| Compound | Space group | Case | Theory | Remark | Result |
|---|---|---|---|---|---|
| AgCNO | No. 8 | - | r2SCAN+D3(BJ) | - | ΔE relative to the Cmcm configuration 27.01 meV atom⁻¹ |
| CoNi5 | No. 189 | +1% biaxial strain parallel to (0001) | r2SCAN | - | atomic volume 10.7 Å³ per atom |
| ZrCoCuAl | F-43m | - | r2SCAN | - | modulus of rigidity (G) 69.4 GPa; modulus of elasticity in tension 179 GPa; Poisson's ratio 0.29; D_calc 6.82 g/cm^3; bulk modulus of elasticity 140 GPa; universal elastic anisotropy index 0.21 |
| Ca4ScZn5 | No. 123 | (001) surface, Ca termination above Zn, Ca, Zn, Ca and Zn and, on the other side, Zn termination above Ca and Zn | r2SCAN | - | average surface energy 0.98 J m⁻²; azimuthally averaged mean surface stress (tensile > 0) 0.5 N/m |
| film of ZnF2(100) [P42/mnm] on Ag2SiO3(011) [P212121] | - | - | r2SCAN+rVV10 with HSE06 band edges | - | valence band offset (film relative to the substrate) -2.85 eV; conduction band offset (film relative to the substrate) 1.28 eV |
| NS3Tb3 | No. 62 | - | r2SCAN | 4f levels left out | ΔE_hull 3 meV atom⁻¹; D_calc 6.56 g/cm^3 |
| HfPt2 | I4/mmm | - | r2SCAN+rVV10 | - | atomic volume 17.0 Å³ per atom |
| Ni5SnS | P4/mmm | - | r2SCAN | - | bare plasma frequency ω_pl 3.95 eV; rms electron group velocity at E_F 3.49 ×10⁵ m/s; figure of merit ρ_0λ 12.3 ×10⁻¹⁶ Ω m²; lowest plasma frequency ω_p 3.76 eV; maximum plasma frequency 4.04 eV; ρ_0λ along the best axis 11.3 ×10⁻¹⁶ Ω m² |